Calculated properties

| formula | space group | theory | result | expt. |
|---|---|---|---|---|
| Sr3YB24 | Pmmm | DFT-r2SCAN | E_above_hull 0.0 meV/atom; cohesive energy (E$_{coh}$) 6.16 eV per atom; DOS at E$_F$ 0.05 per eV per atom; unrenormalized Sommerfeld coefficient γ$_0$ 3.1 mJ/(mol K²); crystallographic density D$_x$ 3.53 g/cc | - |
| Ti5Ta2Rh | Fmm2 | DFT-r2SCAN | E_above_hull 122 meV/atom; cohesive energy (E$_{coh}$) 5.73 eV per atom; DOS at E$_F$ 1.28 per eV per atom; unrenormalized Sommerfeld coefficient γ$_0$ 24.16 mJ/(mol K²); crystallographic density D$_x$ 8.82 g/cc; SOC-corrected formation energy -0.136 eV per atom | - |
| RhNi$_2$La | R-3m | DFT-r2SCAN | E_above_hull 81 meV/atom; cohesive energy (E$_{coh}$) 5.03 eV per atom; DOS at E$_F$ 0.70 per eV per atom; unrenormalized Sommerfeld coefficient γ$_0$ 6.56 mJ/(mol K²); crystallographic density D$_x$ 9.26 g/cc | - |
| MgCrN2 | Pna21 | DFT-r2SCAN | E_above_hull 55 meV/atom; cohesive energy (E$_{coh}$) 4.51 eV per atom; DOS at E$_F$ 0.11 per eV per atom; unrenormalized Sommerfeld coefficient γ$_0$ 1.00 mJ/(mol K²); crystallographic density D$_x$ 3.72 g/cc | - |
| Zn$_4$AuCu$_8$ | Pmm2 | DFT-r2SCAN | E_above_hull 72 meV/atom; cohesive energy (E$_{coh}$) 3.14 eV per atom; DOS at E$_F$ 0.27 per eV per atom; unrenormalized Sommerfeld coefficient γ$_0$ 8.3 mJ/(mol K²); crystallographic density D$_x$ 9.60 g/cc; SOC-corrected formation energy -0.033 eV per atom | - |
| SnGa$_3$Rh$_4$Sr$_2$ | P-4m2 | DFT-r2SCAN | E_above_hull 49 meV/atom; cohesive energy (E$_{coh}$) 4.41 eV per atom; DOS at E$_F$ 0.50 per eV per atom; unrenormalized Sommerfeld coefficient γ$_0$ 11.8 mJ/(mol K²); crystallographic density D$_x$ 7.68 g/cc; SOC-corrected formation energy -0.695 eV per atom | - |
| AuYSrSi$_3$ | Fmmm | DFT-r2SCAN | E_above_hull 34 meV/atom; cohesive energy (E$_{coh}$) 4.63 eV per atom; DOS at E$_F$ 0.41 per eV per atom; unrenormalized Sommerfeld coefficient γ$_0$ 5.76 mJ/(mol K²); crystallographic density D$_x$ 5.90 g/cc; SOC-corrected formation energy -0.749 eV per atom | - |
| PtCuSe$_4$ | P2/m | DFT-r2SCAN | E_above_hull 63 meV/atom; cohesive energy (E$_{coh}$) 3.51 eV per atom; DOS at E$_F$ 0.42 per eV per atom; unrenormalized Sommerfeld coefficient γ$_0$ 5.88 mJ/(mol K²); crystallographic density D$_x$ 7.64 g/cc; SOC-corrected formation energy -0.228 eV per atom | - |
| AlY$_2$ | P6$_3$/mmc | DFT-r2SCAN | E_above_hull 14 meV/atom; cohesive energy (E$_{coh}$) 4.27 eV per atom; DOS at E$_F$ 1.05 per eV per atom; unrenormalized Sommerfeld coefficient γ$_0$ 7.44 mJ/(mol K²); crystallographic density D$_x$ 4.25 g/cc | AlY2 (Pnma): density 4.344 g/cm³ (X-ray density) |
| Ru$_2$CoNb | Amm2 | DFT-r2SCAN | E_above_hull 112 meV/atom; cohesive energy (E$_{coh}$) 6.02 eV per atom; DOS at E$_F$ 1.12 per eV per atom; unrenormalized Sommerfeld coefficient γ$_0$ 10.60 mJ/(mol K²); crystallographic density D$_x$ 10.56 g/cc | - |
| AcY$_2$S$_4$ | Cmcm | DFT-r2SCAN | E_above_hull 2 meV/atom; cohesive energy (E$_{coh}$) 5.81 eV per atom; DOS at E$_F$ 0.26 per eV per atom; unrenormalized Sommerfeld coefficient γ$_0$ 4.27 mJ/(mol K²); crystallographic density D$_x$ 5.10 g/cc; SOC-corrected formation energy -2.437 eV per atom | - |
| Rh$_2$Ni$_7$La$_3$ | R-3m | DFT-r2SCAN | E_above_hull 98 meV/atom; cohesive energy (E$_{coh}$) 4.91 eV per atom; DOS at E$_F$ 0.69 per eV per atom; unrenormalized Sommerfeld coefficient γ$_0$ 19.6 mJ/(mol K²); crystallographic density D$_x$ 9.09 g/cc | - |
| AgNb2Se4 | P3m1 | r2SCAN+rVV10 | E_above_hull 38 meV/atom; cohesive energy (E$_{coh}$) 4.76 eV per atom; DOS at E$_F$ 0.50 per eV per atom; unrenormalized Sommerfeld coefficient γ$_0$ 8.33 mJ/(mol K²); crystallographic density D$_x$ 6.79 g/cc | - |
| In$_2$Co | P-1 | DFT-r2SCAN | E_above_hull 54 meV/atom; cohesive energy (E$_{coh}$) 3.13 eV per atom; DOS at E$_F$ 0.48 per eV per atom; unrenormalized Sommerfeld coefficient γ$_0$ 3.42 mJ/(mol K²); crystallographic density D$_x$ 8.62 g/cc | In2Co (CuMg2 type, Fddd): density 8.68 g/cm³ |
| Rh$_3$YO$_6$ | Cmmm | DFT-r2SCAN | E_above_hull 40 meV/atom; cohesive energy (E$_{coh}$) 5.38 eV per atom; DOS at E$_F$ 0.27 per eV per atom; unrenormalized Sommerfeld coefficient γ$_0$ 6.3 mJ/(mol K²); crystallographic density D$_x$ 7.05 g/cc | - |
| Sc3SbS | C2/c | DFT-r2SCAN | E_above_hull 117 meV/atom; cohesive energy (E$_{coh}$) 4.79 eV per atom; DOS at E$_F$ 0.72 per eV per atom; unrenormalized Sommerfeld coefficient γ$_0$ 8.50 mJ/(mol K²); crystallographic density D$_x$ 4.39 g/cc; SOC-corrected formation energy -1.271 eV per atom | - |
| InAu$_8$ | I4/mmm | DFT-r2SCAN | E_above_hull 3 meV/atom; cohesive energy (E$_{coh}$) 3.37 eV per atom; DOS at E$_F$ 0.28 per eV per atom; unrenormalized Sommerfeld coefficient γ$_0$ 6.03 mJ/(mol K²); crystallographic density D$_x$ 17.43 g/cc; SOC-corrected formation energy -0.058 eV per atom | - |
| ZnAu$_2$Pd$_2$La | Cmmm | DFT-r2SCAN | E_above_hull 52 meV/atom; cohesive energy (E$_{coh}$) 4.10 eV per atom; DOS at E$_F$ 0.42 per eV per atom; unrenormalized Sommerfeld coefficient γ$_0$ 5.88 mJ/(mol K²); crystallographic density D$_x$ 11.7 g/cc; SOC-corrected formation energy -0.701 eV per atom | - |
| Zn$_6$ZrSc | Amm2 | DFT-r2SCAN | E_above_hull 15 meV/atom; cohesive energy (E$_{coh}$) 2.64 eV per atom; DOS at E$_F$ 0.35 per eV per atom; unrenormalized Sommerfeld coefficient γ$_0$ 6.56 mJ/(mol K²); crystallographic density D$_x$ 6.84 g/cc | - |
| YZnAl | Ima2 | DFT-r2SCAN | E_above_hull 14 meV/atom; cohesive energy (E$_{coh}$) 3.57 eV per atom; DOS at E$_F$ 0.45 per eV per atom; unrenormalized Sommerfeld coefficient γ$_0$ 3.18 mJ/(mol K²); crystallographic density D$_x$ 4.90 g/cc | - |
| CrAlCe$_3$S$_7$ | P6$_3$ | DFT-r2SCAN | E_above_hull 0.0 meV/atom; cohesive energy (E$_{coh}$) 5.26 eV per atom; DOS at E$_F$ 0.10 per eV per atom; unrenormalized Sommerfeld coefficient γ$_0$ 2.9 mJ/(mol K²); crystallographic density D$_x$ 4.45 g/cc | - |
| YbGdSe$_3$ | Cmcm | r2SCAN+rVV10 | E_above_hull 43 meV/atom; cohesive energy (E$_{coh}$) 4.95 eV per atom; DOS at E$_F$ 0.36 per eV per atom; unrenormalized Sommerfeld coefficient γ$_0$ 4.25 mJ/(mol K²); crystallographic density D$_x$ 7.42 g/cc; SOC-corrected formation energy -2.032 eV per atom | - |
| Zn$_5$Hf$_4$Sc | P4/mmm | DFT-r2SCAN | E_above_hull 16 meV/atom; cohesive energy (E$_{coh}$) 3.95 eV per atom; DOS at E$_F$ 0.47 per eV per atom; unrenormalized Sommerfeld coefficient γ$_0$ 11.1 mJ/(mol K²); crystallographic density D$_x$ 10.14 g/cc; SOC-corrected formation energy -0.266 eV per atom | - |
| Ag$_7$Mg$_2$Sr$_3$ | R-3m | DFT-r2SCAN | E_above_hull 48 meV/atom; cohesive energy (E$_{coh}$) 2.62 eV per atom; DOS at E$_F$ 0.50 per eV per atom; unrenormalized Sommerfeld coefficient γ$_0$ 14.0 mJ/(mol K²); crystallographic density D$_x$ 6.31 g/cc | - |
| PdZrMg | P-62m | DFT-r2SCAN | E_above_hull 52 meV/atom; cohesive energy (E$_{coh}$) 4.29 eV per atom; DOS at E$_F$ 0.79 per eV per atom; unrenormalized Sommerfeld coefficient γ$_0$ 5.58 mJ/(mol K²); crystallographic density D$_x$ 6.47 g/cc | - |
| ZnIrNiTa | I-4m2 | DFT-r2SCAN | E_above_hull 14 meV/atom; cohesive energy (E$_{coh}$) 5.76 eV per atom; DOS at E$_F$ 0.15 per eV per atom; unrenormalized Sommerfeld coefficient γ$_0$ 1.44 mJ/(mol K²); crystallographic density D$_x$ 14.89 g/cc; SOC-corrected formation energy -0.464 eV per atom | - |
| SnAuAg$_6$ | Pmm2 | DFT-r2SCAN | E_above_hull 20 meV/atom; cohesive energy (E$_{coh}$) 3.00 eV per atom; DOS at E$_F$ 0.27 per eV per atom; unrenormalized Sommerfeld coefficient γ$_0$ 5.04 mJ/(mol K²); crystallographic density D$_x$ 11.09 g/cc; SOC-corrected formation energy -0.013 eV per atom | - |
| BaScB$_2$O$_6$ | R-3 | DFT-r2SCAN | E_above_hull 78 meV/atom; cohesive energy (E$_{coh}$) 6.47 eV per atom; DOS at E$_F$ 0.35 per eV per atom; unrenormalized Sommerfeld coefficient γ$_0$ 8.3 mJ/(mol K²); crystallographic density D$_x$ 3.80 g/cc | - |
| Hf3GeB | Cmcm | DFT-r2SCAN | E_above_hull 69 meV/atom; cohesive energy (E$_{coh}$) 6.51 eV per atom; DOS at E$_F$ 0.49 per eV per atom; unrenormalized Sommerfeld coefficient γ$_0$ 5.75 mJ/(mol K²); crystallographic density D$_x$ 11.77 g/cc; SOC-corrected formation energy -0.686 eV per atom | - |
| Ni$_9$SbAs$_2$ | P4/mmm | DFT-r2SCAN | E_above_hull 72 meV/atom; cohesive energy (E$_{coh}$) 4.28 eV per atom; DOS at E$_F$ 0.82 per eV per atom; unrenormalized Sommerfeld coefficient γ$_0$ 23.2 mJ/(mol K²); crystallographic density D$_x$ 9.43 g/cc; SOC-corrected formation energy -0.096 eV per atom | - |
| Zr$_2$C | P-3m1 | DFT-r2SCAN | E_above_hull 45 meV/atom; cohesive energy (E$_{coh}$) 7.03 eV per atom; DOS at E$_F$ 0.50 per eV per atom; unrenormalized Sommerfeld coefficient γ$_0$ 3.51 mJ/(mol K²); crystallographic density D$_x$ 6.18 g/cc | - |
| SnSc$_2$Ag$_3$Se$_6$ | C2/m | DFT-r2SCAN | E_above_hull 47 meV/atom; cohesive energy (E$_{coh}$) 3.85 eV per atom; DOS at E$_F$ 0.18 per eV per atom; unrenormalized Sommerfeld coefficient γ$_0$ 5.2 mJ/(mol K²); crystallographic density D$_x$ 6.19 g/cc; SOC-corrected formation energy -0.920 eV per atom | - |